Calculations on Cl2FInV (space group P4/mmm, no. 123) with r2SCAN+U yield an antiferromagnetic ordering temperature of 100 K, a mean-field ordering temperature of 139 K, a θCW of -143 K, an energy span of the magnon dispersion of 24 meV and a spin-wave velocity along the fastest direction of 10 km s⁻¹.
Calculations on Ni3(BO3)2 (space group Pnnm) with r2SCAN+U yield an antiferromagnetic ordering temperature of 25 K, a mean-field ordering temperature of 39 K, a θCW of 2.5 K, an energy span of the magnon dispersion of 17 meV, a spin-wave velocity along the fastest direction of 2.8 km s⁻¹ and a minimum spin-wave velocity of 2.3 km s⁻¹. Measurements on Ni3(BO3)2 (Pnnm) find a Néel temperature of 49 K (kotoite, polycrystal, susceptibility maximum, magnetic susceptibility) and a Curie-Weiss temperature of -5 K (kotoite, polycrystal, magnetic susceptibility).
With r2SCAN+U, we obtain for manganese(II) selenate (MnSeO4) (space group Pnma, no. 62) an antiferromagnetic ordering temperature of 36 K, a mean-field ordering temperature of 44 K, a θCW of -44 K, an energy span of the magnon dispersion of 4.7 meV and a spin-wave velocity along the fastest direction of 2.4 km s⁻¹. In the lab, it shows a Néel temperature of 30 K (β, ZnSO4 type).
Calculations on Cl5Cs2OOs (space group I4mm, no. 107) with r2SCAN+rVV10 yield an antiferromagnetic ordering temperature of 15 K, a mean-field ordering temperature of 36 K, a θCW of -45 K, an energy span of the magnon dispersion of 7.0 meV and a spin-wave velocity along the fastest direction of 5.2 km s⁻¹.
With r²SCAN, we obtain for Rb2KRuOF5 (space group I4mm) an antiferromagnetic ordering temperature of 1.6 K, a mean-field ordering temperature of 2.5 K, a θCW of -5.3 K, an energy span of the magnon dispersion of 0.97 meV, a spin-wave velocity along the fastest direction of 0.65 km s⁻¹ and a minimum spin-wave velocity of 0.27 km s⁻¹.
With r2SCAN+U, we obtain for MgVP2O7 (space group P-1) an antiferromagnetic ordering temperature of 4.0 K, a mean-field ordering temperature of 7.4 K, a θCW of -5.3 K, an energy span of the magnon dispersion of 1.5 meV, a spin-wave velocity along the fastest direction of 0.55 km s⁻¹ and a minimum spin-wave velocity of 0.29 km s⁻¹.
Calculations on thiospinel Co2MnS4 with r²SCAN yield an antiferromagnetic ordering temperature of 250 K, a mean-field ordering temperature of 285 K, a θCW of -150 K and an energy span of the magnon dispersion of 33 meV.
With r2SCAN+U, we obtain for cobaltous chromate (CoCrO4) (space group Pnma, no. 62) an antiferromagnetic ordering temperature of 45 K, a mean-field ordering temperature of 70 K, a θCW of -85 K, an energy span of the magnon dispersion of 13 meV, a spin-wave velocity along the fastest direction of 5.5 km s⁻¹ and a minimum spin-wave velocity of 2.9 km s⁻¹. Experimentally, CoCrO4 (phase not stated) has a Néel temperature of 14 K.
Calculations on GeMnO5Y (space group P-1, no. 2) with r2SCAN+U yield an antiferromagnetic ordering temperature of 23 K, a mean-field ordering temperature of 45 K, a θCW of 37 K, an energy span of the magnon dispersion of 11 meV, a spin-wave velocity along the fastest direction of 0.89 km s⁻¹ and a minimum spin-wave velocity of 0.35 km s⁻¹.
Calculations on Br6FeTh (space group C2/c, no. 15) with r2SCAN+U+rVV10 yield an antiferromagnetic ordering temperature of 0.90 K, a mean-field ordering temperature of 1.6 K, a θCW of -3.3 K and an energy span of the magnon dispersion of 0.31 meV.
Calculations on CrLiP2S7 (space group C2, no. 5) with r2SCAN+rVV10 yield an antiferromagnetic ordering temperature of 6.5 K, a mean-field ordering temperature of 13 K, a θCW of -22 K, an energy span of the magnon dispersion of 3.0 meV, a spin-wave velocity along the fastest direction of 2.1 km s⁻¹ and a minimum spin-wave velocity of 0.38 km s⁻¹.
With r2SCAN+U, we obtain for NiO6TiTl2 (space group C2/m, no. 12) an antiferromagnetic ordering temperature of 14 K, a mean-field ordering temperature of 16 K, a θCW of -16 K, an energy span of the magnon dispersion of 4.4 meV, a spin-wave velocity along the fastest direction of 2.8 km s⁻¹ and a minimum spin-wave velocity of 2.3 km s⁻¹.